Calculated properties

formula	symmetry	system	functional	remark	result
Ni₄YGe	Cmmm, no. 65	-	r2SCAN	-	field gradient Vzz (Y) 8.43 ×10²¹ V/m²; field gradient's asymmetry (Y) 0.46; field gradient Vzz (Ge) 5.68 ×10²¹ V/m²; field gradient's asymmetry (Ge) 0.36; quadrupole coupling size (Ge) 26.9 MHz; highest NQR line (Ge) 4.44 MHz
BiFeO₄(110) surface	I4₁md, no. 109	4.8 Å slab	SevenNet-0 (machine-learned potential)	-	surface energy 0.67 J/m²
PdTl₂Cl₃Br	Amm2, no. 38	-	r2SCAN	without LO-TO splitting	highest zone-center phonon frequency 313 cm⁻¹
CsIn2NpCl6	R3	-	r²SCAN+U	-	sizes of spin moments (with spin-orbit coupling, Np) 3.56 μB; net spin moment (with spin-orbit coupling) 3.88 μB per formula unit